- hexagonal WSi (space group P-6m2): Boltzmann transport at a constant relaxation time (r2SCAN's bands fitted to HSE06's, with spin-orbit coupling) undoped Seebeck coefficient at 600 K 13 uV/K, conductivity effective mass at an electron concentration of 10²⁰ cm⁻³ and 600 K 0.77 m_0, Seebeck coefficient at 600 K and an electron concentration of 10²⁰ cm⁻³ in the constant relaxation time approximation 13 uV/K, hole conductivity effective mass m*c (p = 10²⁰ cm⁻³, T = 600 K) 0.38 m_0, Seebeck coefficient at 600 K and a hole concentration of 10²⁰ cm⁻³ in the constant relaxation time approximation 13 uV/K, n-type Nv*K* at 600 K and a carrier density of 10²⁰ cm⁻³ 2.3